Calculated properties

Crystal	Symmetry	Functional	Remark	Result
H3S2	P1	r²SCAN+rVV10	-	conventional cell volume 148.7 Å³; number of atoms in the cell 10
CsCuF<sub>3</sub>	I4/mcm, tetragonal	r²SCAN+U	-	unit-cell volume 324.2 Å³; number of formula units Z 4
Sb	Pm-3m	LDA+SOC	-	cell volume (1 atom) 28.35 Å³
Cd<sub>2</sub>ZnAlSi<sub>2</sub>As<sub>5</sub>Se	P1, triclinic	HSEsol	-	unit-cell volume (Z = 1) 277.7 Å³
BaCaNb<sub>4</sub>O<sub>8</sub>	P2<sub>1</sub>/m, monoclinic	r2SCAN	-	volume of the unit cell (28 atoms) 376.0 Å³
B2 nickel monoaluminide	-	PBE	-	unit cell volume (2 atoms) 24.28 Å³
RbKCl<sub>2</sub>	R-3m, rhombohedral	vdW-DF3-opt2	-	cell volume (hexagonal axes, 12 atoms) 389.0 Å³
Ti<sub>4</sub>AgCu	P4/mmm, tetragonal	PBEsol	-	volume of the conventional unit cell (6 atoms) 94.18 Å³
CdLa<sub>2</sub>VO<sub>6</sub>	R-3, rhombohedral	r²SCAN+D3(BJ)	-	conventional cell volume (hexagonal axes) 390.0 Å³; number of atoms in the cell 30; volume per atom 13.00 Å³
Hf<sub>2</sub>Se<sub>3</sub>	C2/m, monoclinic	HSE06	-	unit-cell volume 446.8 Å³; number of atoms in the cell 20
Y4Ti3O12	P-1	r2SCAN	-	volume of the unit cell (19 atoms) 231.2 Å³
Au<sub>6</sub>InAl	P4/mmm, tetragonal	r²SCAN+SOC	-	volume of the conventional unit cell (8 atoms) 139.7 Å³; volume per atom 17.46 Å³
VNiPt<sub>2</sub>	I4/mmm, tetragonal	r2SCAN	-	volume of the conventional unit cell (Z = 2) 108.0 Å³
HfSiGe<sub>2</sub>	Pm, monoclinic	LDA	doubtful	unit cell volume 80.02 Å³; number of formula units Z 1
SiO<sub>2</sub> (silicon dioxide)	P6<sub>2</sub>22, hexagonal	MACE-MPA-0+D3(BJ) (machine-learned potential)	-	unit-cell volume (Z = 3) 124.3 Å³
Pd3Ag2AuO6	P2/m	PBEsol	-	unit cell volume (12 atoms) 161.5 Å³
SiGeC<sub>2</sub>	P-4m2, tetragonal	PBE	-	volume of the unit cell 45.56 Å³; number of formula units Z 1
TaTi2MoCN3	P3m1	SevenNet-l3i5 (machine-learned potential)	-	volume of the unit cell (8 atoms) 83.96 Å³; volume per atom 10.50 Å³
MnFeNi<sub>2</sub>	I4/mmm, tetragonal	PBE	-	volume of the conventional unit cell 94.35 Å³; number of formula units Z 2; volume per atom 11.79 Å³
W2C	Pbcn	r2SCAN	-	volume of the conventional unit cell (Z = 4) 149.3 Å³
Rb<sub>2</sub>PtSi<sub>2</sub>	P-3m1, trigonal	PET-MAD-S 1.6 (machine-learned potential)	-	volume of the unit cell 206.5 Å³; number of formula units Z 1
SnGe	P-3m1, trigonal	PET-OMat-S (machine-learned potential)	-	cell volume V 121.6 Å³; number of atoms in the cell 4
Pd<sub>4</sub>CoCu<sub>3</sub>O<sub>8</sub>	R-3m, rhombohedral	CHGNet 0.3.0 (machine-learned potential)	-	volume of the conventional unit cell (hexagonal axes) 545.8 Å³; number of atoms in the cell 48; volume per atom 11.37 Å³
U<sub>3</sub>Ni<sub>2</sub>Si<sub>7</sub>	Pm, monoclinic	r2SCAN	-	volume of the conventional unit cell 200.5 Å³; number of formula units Z 1